Computed values

| Compound | Functional | Energy per unit interface area [J/m2] |
|---|---|---|
| Ag/Cd<sub>2</sub>SeTe(001) interface | r²SCAN | 0.57 |
| Pt3Sn on β-Ga2O3(100) | r²SCAN | 1.69 |